Simulation summary

1. Ge$_{2}$Mn$_{2}$Zr (I4/mmm): r²SCAN states at the Fermi level per eV per atom of its element (Zr 4d) 0.68, states at the Fermi level per eV per atom of its element (Mn 3d) 0.65, states at the Fermi level per eV per atom of its element (Ge 4s) 0.007, states at the Fermi level per eV per atom of its element (Ge 4p) 0.12
2. La2Pd8Sb (Amm2): r²SCAN states at the Fermi level per eV per atom of its element (La 5d) 0.30, states at the Fermi level per eV per atom of its element (La 4f) 0.043, states at the Fermi level per eV per atom of its element (Pd 4d) 0.25, states at the Fermi level per eV per atom of its element (Sb 5s) 0.034, states at the Fermi level per eV per atom of its element (Sb 5p) 0.49
3. La3Au8Ga3 (C2/m): r²SCAN states at the Fermi level per eV per atom of its element (La 5d) 0.76, states at the Fermi level per eV per atom of its element (La 4f) 0.098, states at the Fermi level per eV per atom of its element (Au 5d) 0.092, states at the Fermi level per eV per atom of its element (Ga 4s) 0.059, states at the Fermi level per eV per atom of its element (Ga 4p) 0.59
4. Fe$_{3}$Ni$_{3}$Pt$_{2}$ (Pmmm): r²SCAN states at the Fermi level per eV per atom of its element (Fe 3d) 0.44, states at the Fermi level per eV per atom of its element (Ni 3d) 0.41, states at the Fermi level per eV per atom of its element (Pt 5d) 0.17
5. Ag2Zn2Ga (P4/mbm): r²SCAN states at the Fermi level per eV per atom of its element (Ag 4d) 0.033, states at the Fermi level per eV per atom of its element (Zn 3d) 0.005, states at the Fermi level per eV per atom of its element (Ga 4s) 0.080, states at the Fermi level per eV per atom of its element (Ga 4p) 0.36
6. Au$_{2}$Ba$_{6}$PdPt (R3): r²SCAN states at the Fermi level per eV per atom of its element (Ba 5d) 0.49, states at the Fermi level per eV per atom of its element (Pd 4d) 0.045, states at the Fermi level per eV per atom of its element (Pt 5d) 0.050, states at the Fermi level per eV per atom of its element (Au 5d) 0.015
7. Au8InSb4 (P-1): r²SCAN states at the Fermi level per eV per atom of its element (Au 5d) 0.11, states at the Fermi level per eV per atom of its element (In 5s) 0.073, states at the Fermi level per eV per atom of its element (In 5p) 0.36, states at the Fermi level per eV per atom of its element (Sb 5s) 0.043, states at the Fermi level per eV per atom of its element (Sb 5p) 0.60
8. EuFr$_{2}$I$_{6}$Na (Fm$\bar{3}$m): r2SCAN+rVV10 states at the Fermi level per eV per atom of its element (Eu 5d) 0.011, states at the Fermi level per eV per atom of its element (Eu 4f) 1.52, states at the Fermi level per eV per atom of its element (I 5p) 0.74
9. MgCoSi (Pnma): r²SCAN states at the Fermi level per eV per atom of its element (Co 3d) 0.92, states at the Fermi level per eV per atom of its element (Si 3p) 0.42
10. PtRh$_{3}$Sn$_{2}$ (Pmc2$_{1}$): r²SCAN states at the Fermi level per eV per atom of its element (Rh 4d) 0.87, states at the Fermi level per eV per atom of its element (Pt 5d) 0.40, states at the Fermi level per eV per atom of its element (Sn 5s) 0.043, states at the Fermi level per eV per atom of its element (Sn 5p) 0.15
11. Ag$_{4}$Mg$_{2}$Sr (I4/mmm): r²SCAN states at the Fermi level per eV per atom of its element (Sr 4d) 0.70, states at the Fermi level per eV per atom of its element (Ag 4d) 0.031
12. LaPdS$_{3}$Sc (P2$_{1}$/m): r²SCAN states at the Fermi level per eV per atom of its element (La 5d) 0.10, states at the Fermi level per eV per atom of its element (La 4f) 0.023, states at the Fermi level per eV per atom of its element (Pd 4d) 0.18, states at the Fermi level per eV per atom of its element (Sc 3d) 0.10, states at the Fermi level per eV per atom of its element (S 3p) 0.047
13. Ag$_{3}$MgSn$_{4}$Sr$_{2}$ (P$\bar{4}$m2): r²SCAN states at the Fermi level per eV per atom of its element (Sr 4d) 0.31, states at the Fermi level per eV per atom of its element (Ag 4d) 0.084, states at the Fermi level per eV per atom of its element (Sn 5s) 0.051, states at the Fermi level per eV per atom of its element (Sn 5p) 0.66
14. MgRuSn (I4mm): r²SCAN states at the Fermi level per eV per atom of its element (Ru 4d) 0.19, states at the Fermi level per eV per atom of its element (Sn 5s) 0.015, states at the Fermi level per eV per atom of its element (Sn 5p) 0.050
15. BaMg2PtIn (I4mm): r²SCAN states at the Fermi level per eV per atom of its element (Ba 5d) 0.86, states at the Fermi level per eV per atom of its element (Pt 5d) 0.20, states at the Fermi level per eV per atom of its element (In 5s) 0.055, states at the Fermi level per eV per atom of its element (In 5p) 1.26
16. Al$_{2}$CrCuIr$_{2}$Zr$_{2}$ (P$\bar{4}$m2): r²SCAN states at the Fermi level per eV per atom of its element (Zr 4d) 0.27, states at the Fermi level per eV per atom of its element (Cr 3d) 0.32, states at the Fermi level per eV per atom of its element (Ir 5d) 0.17, states at the Fermi level per eV per atom of its element (Cu 3d) 0.11, states at the Fermi level per eV per atom of its element (Al 3p) 0.15
17. AlCCrMn (P$\bar{3}$m1): r²SCAN states at the Fermi level per eV per atom of its element (Cr 3d) 0.97, states at the Fermi level per eV per atom of its element (Mn 3d) 0.49, states at the Fermi level per eV per atom of its element (Al 3p) 0.076, states at the Fermi level per eV per atom of its element (C 2p) 0.046
18. Co$_{2}$Ge$_{2}$Zr (I4/mmm): r²SCAN states at the Fermi level per eV per atom of its element (Zr 4d) 0.68, states at the Fermi level per eV per atom of its element (Co 3d) 0.67, states at the Fermi level per eV per atom of its element (Ge 4s) 0.018, states at the Fermi level per eV per atom of its element (Ge 4p) 0.12
19. Mg3Ag2Ga4Al2 (P-3m1): r²SCAN states at the Fermi level per eV per atom of its element (Ag 4d) 0.044, states at the Fermi level per eV per atom of its element (Ga 4s) 0.043, states at the Fermi level per eV per atom of its element (Ga 4p) 0.32, states at the Fermi level per eV per atom of its element (Al 3p) 0.12
20. BaPtAg2 (R3m): r²SCAN states at the Fermi level per eV per atom of its element (Ba 5d) 0.48, states at the Fermi level per eV per atom of its element (Pt 5d) 0.27, states at the Fermi level per eV per atom of its element (Ag 4d) 0.064
21. Si$_{2}$Y$_{2}$Zn (C2/m): r²SCAN states at the Fermi level per eV per atom of its element (Y 4d) 0.91, states at the Fermi level per eV per atom of its element (Zn 3d) 0.018, states at the Fermi level per eV per atom of its element (Si 3p) 0.25
22. Mn$_{3}$Si$_{5}$Tm$_{2}$ (P4/mnc): r²SCAN states at the Fermi level per eV per atom of its element (Tm 5d) 0.39, states at the Fermi level per eV per atom of its element (Mn 3d) 0.77, states at the Fermi level per eV per atom of its element (Si 3p) 0.15
23. GaNb$_{2}$Ti$_{3}$ (P$\bar{3}$m1): r²SCAN states at the Fermi level per eV per atom of its element (Ti 3d) 0.68, states at the Fermi level per eV per atom of its element (Nb 4d) 0.48, states at the Fermi level per eV per atom of its element (Ga 4s) 0.015, states at the Fermi level per eV per atom of its element (Ga 4p) 0.17
24. In$_{2}$SnTe$_{2}$ (C2/m): r2SCAN+rVV10 states at the Fermi level per eV per atom of its element (In 5s) 0.010, states at the Fermi level per eV per atom of its element (In 5p) 0.013, states at the Fermi level per eV per atom of its element (Sn 5s) 0.004, states at the Fermi level per eV per atom of its element (Sn 5p) 0.014, states at the Fermi level per eV per atom of its element (Te 5s) 0.002, states at the Fermi level per eV per atom of its element (Te 5p) 0.011
25. OsTb$_{3}$ (Pnma): r²SCAN states at the Fermi level per eV per atom of its element (Tb 5d) 0.61, states at the Fermi level per eV per atom of its element (Os 5d) 0.27
26. As$_{6}$NiP$_{2}$Ru$_{3}$ (P2/m): r²SCAN states at the Fermi level per eV per atom of its element (Ni 3d) 0.61, states at the Fermi level per eV per atom of its element (Ru 4d) 0.62, states at the Fermi level per eV per atom of its element (As 4s) 0.052, states at the Fermi level per eV per atom of its element (As 4p) 0.23, states at the Fermi level per eV per atom of its element (P 3p) 0.16
27. As$_{3}$Hf$_{2}$Ti (P$\bar{3}$m1): r²SCAN states at the Fermi level per eV per atom of its element (Hf 5d) 0.54, states at the Fermi level per eV per atom of its element (Ti 3d) 1.03, states at the Fermi level per eV per atom of its element (As 4s) 0.008, states at the Fermi level per eV per atom of its element (As 4p) 0.096
28. Ba3Mg2In (Cmmm): r²SCAN states at the Fermi level per eV per atom of its element (Ba 5d) 0.81, states at the Fermi level per eV per atom of its element (In 5s) 0.035, states at the Fermi level per eV per atom of its element (In 5p) 0.90
29. Cu$_{4}$Si$_{4}$Y$_{3}$ (Immm): r²SCAN states at the Fermi level per eV per atom of its element (Y 4d) 0.75, states at the Fermi level per eV per atom of its element (Cu 3d) 0.11, states at the Fermi level per eV per atom of its element (Si 3p) 0.31
30. CuGaLaY (F$\bar{4}$3m): r²SCAN states at the Fermi level per eV per atom of its element (La 5d) 1.03, states at the Fermi level per eV per atom of its element (La 4f) 0.073, states at the Fermi level per eV per atom of its element (Y 4d) 1.03, states at the Fermi level per eV per atom of its element (Cu 3d) 0.17, states at the Fermi level per eV per atom of its element (Ga 4s) 0.022, states at the Fermi level per eV per atom of its element (Ga 4p) 0.19
31. ScMgCuAg (F-43m): r²SCAN states at the Fermi level per eV per atom of its element (Sc 3d) 1.31, states at the Fermi level per eV per atom of its element (Cu 3d) 0.10, states at the Fermi level per eV per atom of its element (Ag 4d) 0.056
32. Ga$_{2}$NbRh$_{3}$ (P4/mmm): r²SCAN states at the Fermi level per eV per atom of its element (Nb 4d) 0.77, states at the Fermi level per eV per atom of its element (Rh 4d) 0.29, states at the Fermi level per eV per atom of its element (Ga 4s) 0.011, states at the Fermi level per eV per atom of its element (Ga 4p) 0.083